DFT results

1. In3Cu3SiSe8(1 0 2) slab in P-4, No. 81, top layer Se, then Cu and CuSiSe, from the bulk band edges: HSE surface electron affinity χ 4.4 eV
2. perovskite VSmO3(0 0 1) slab, top layer 2 O, then O, from the bulk band edges: HSE (remark: 4f levels left out) surface electron affinity χ 2.0 eV